Crystal & Symmetry & System & Method & Result \\
\hline
HfSeTe & P3m1 & sheet, 1 layer & PBE+D3(BJ) & energy of cleavage 0.46 J/m^2 \\
TlPbTeI & #40 & - & r²SCAN+rVV10 & volume per atom 36.2 Å3/atom \\